Computed values

compound	space group	theory	remark	result
Ni2Cu2Sn3	Amm2	PET-OMat-S (machine-learned potential)	-	unit cell volume (14 atoms) 242.2 Å³
La6AuSn2	P-62m	r²SCAN	-	unit cell volume 298.3 Å³; number of atoms in the cell 9
Ga4P2AsSb	P3m1	r²SCAN	-	unit cell volume 183.2 Å³; number of formula units Z 1
Mg2Pd5ZnSi2	P4/mbm	r²SCAN	-	unit cell volume 308.8 Å³; number of formula units Z 2; volume per atom 15.44 Å³
La2CN2O2	P-3m1	GGA-PBEsol	-	unit cell volume (7 atoms) 113.5 Å³
BaCuSn3	I4mm	GGA-PBEsol	-	unit cell volume 259.9 Å³; number of atoms in the cell 10; volume per atom 25.99 Å³
Y2MnIr4As3	P-4m2	SevenNet-l3i5 (machine-learned potential)	not the ground state; doubtful: it relaxed to a cell whose proportions differ from the given one's by over 8%	unit cell volume (10 atoms) 178.9 Å³
K2PdTe2	Immm	r2SCAN+rVV10	-	unit cell volume (10 atoms) 319.0 Å³
elpasolite CLLC	-	SevenNet-0 (machine-learned potential)	-	unit cell volume (Z = 4) 1277 Å³
orthorhombic perovskite lanthanum titanium oxynitride	Imma	HSE	-	unit cell volume (20 atoms) 241.4 Å³; volume per atom 12.07 Å³
CuCoSe2S2	P21/c	r²SCAN	-	unit cell volume 197.3 Å³; number of atoms in the cell 12
Zn3F7	Cmmm	r2SCAN+rVV10	-	unit cell volume (20 atoms) 258.6 Å³
Ti6VMoC4	R3m	r²SCAN	-	unit cell volume (hexagonal axes) 458.2 Å³; number of atoms in the cell 36
ZrPtPd4	F-43m	HSE	-	unit cell volume 385.8 Å³; number of formula units Z 4; volume per atom 16.07 Å³
Ca4Zr3PbO12	Im-3m	MACE-MPA-0 (machine-learned potential)	-	unit cell volume (Z = 2) 585.7 Å³
Tl3Br2I	P-6m2	GGA-PBEsol	-	unit cell volume 221.1 Å³; number of atoms in the cell 6
BaAg2	P6/mmm	r²SCAN	-	unit cell volume (3 atoms) 89.10 Å³
Zr2HfCN2	P3m1	PET-OMAD-S (machine-learned potential)	-	unit cell volume 71.74 Å³; number of formula units Z 1; volume per atom 11.96 Å³
C14H14Cu2I2N4	C2/c	r2SCAN+rVV10	-	unit cell volume 1666 Å³; number of formula units Z 4
LiAgSe	P4/nmm	GGA-PBE	-	unit cell volume 110.5 Å³; number of atoms in the cell 6
Ta3AsTe3	P63/m	r²SCAN	-	unit cell volume 334.5 Å³; number of formula units Z 2; volume per atom 23.89 Å³
LiBa3N	P63/mmc	AM05	-	unit cell volume (Z = 2) 376.7 Å³
hawleyite (cadmium sulfide)	-	r2SCAN+D3(BJ)	-	unit cell volume 200.6 Å³; number of atoms in the cell 8; volume per atom 25.08 Å³
AgBS2	R3m	GGA-PBE	-	unit cell volume (hexagonal axes, Z = 3) 200.7 Å³